| Formula | Symmetry | Method | Result |
|---|---|---|---|
| cubic NaPaXe2Br6 | Fm-3m | r2SCAN+rVV10 | volume of the conventional unit cell (Z = 4) 1484 Å³; volume per atom 37.09 Å³ |
| MgP4O8 | P-1 | HSE06 | volume of the unit cell 172.9 Å³; number of formula units Z 1 |
| tetragonal Rh2Se9Cl6 | I41/a | r2SCAN+rVV10 | volume of the conventional unit cell 3512 Å³; number of atoms in the cell 136 |
| orthorhombic PtPd3 | Cmmm | EAM (force field) | unit cell volume (Z = 2) 116.9 Å³ |